Calculated properties

* α-quartz SiO₂, point defect Ge_Si: HSE06 hybrid DFT acceptor ionization energy (0/-1) 7.20 eV, E_c − ε(0/-1) 0.58 eV
* PdF₄ (#43), +1.6% biaxial strain in the (001) plane: DFT (PBEsol) (remark: doubtful) ε_∞ (isotropic average) 5.239, long-wavelength index of refraction (isotropic average) 2.289